When InMg2N in R-3m, #166 is calculated with r2SCAN meta-GGA, the lightness (L*) is 85, the a* is 0.00, the b* is 6 and the C* value in CIELAB color space is 6. When Rb3GdSc2O6 in C2/m is calculated with r2SCAN+U ΔSCF, scaled to measurement, the predicted lowest Ce³⁺ 4f → 5d excitation energy is 1.96 eV. We ran r2SCAN+U+rVV10 on Cl6CrTlZn in P312, #149 and found that its E_f is -1.32 eV/atom. We ran r2SCAN shifted to the HSE06 gap on KAgCrO4 in P21/m and found that its absorption threshold for vertical transitions at α = 1 μm⁻¹ is 3.32 eV, its computed absorption onset relative to the band gap is 0.26 eV, its absorption threshold for vertical transitions at α = 10 μm⁻¹ is 3.37 eV, its absorption coefficient at 589 nm from direct transitions is 0.00 per μm and its theoretical maximum power conversion efficiency of a 0.5 μm thick solar cell from direct absorption is 2.0 %. When Li2O3Rh in Fddd, #70 is calculated with HSE06 hybrid DFT, the computed smallest valence-to-conduction band separation at the same k-point is 1.25 eV. When Ba8PdAu4 in R-3m is calculated with r2SCAN meta-GGA, the Fermi-level density of states is 0.68 per eV per atom. When F10NbSb in P-1, #2 is calculated with r2SCAN+rVV10, the density of states effective mass for electrons is 15 m0, the effective conduction band density of states (300 K) is 1.5e+21 cm⁻³, the energy distance from the lowest conduction band to the next is 0.01 eV, the effective mass (holes) is 33 m0, the effective hole mass for density of states calculations is 18 m0 and the effective density of states for holes at T = 300 K is 1.9e+21 cm⁻³. We ran PET-OMAD-S (machine-learned potential) on CsRbNbVN4 in F-43m and found that its cell volume per atom is 19.5 A^3/atom.